- Ag<sub>2</sub>Ga<sub>2</sub>TeS<sub>3</sub> [C2]: Boltzmann equation in r²SCAN share of the lattice thermal conductivity that is tunnelling between modes at 300 K by the Boltzmann equation in r2SCAN 18.85 %, ratio of the best direction's lattice thermal conductivity to the worst's at 300 K by the Boltzmann equation in r2SCAN 1.26, lattice thermal conductivity in its worst direction at 300 K by the Boltzmann equation in r2SCAN 0.57 W/(m K), mean width of the phonons, as a share of their frequency, at 300 K by the Boltzmann equation in r2SCAN 4.38 %, mean lattice thermal conductivity at 300 K by the Boltzmann equation in r2SCAN 0.64 W/(m K)